With r2SCAN+D3(BJ), we obtain for Li2TeBr6 (space group R-3) a unit-cell volume (hexagonal axes) of 739.5 Å³, a number of atoms in the cell of 27 and a volume per atom of 27.39 Å³. Calculations on hP12-WB2 (space group P63/mmc) with PBEsol yield a cell volume (12 atoms) of 108.7 Å³.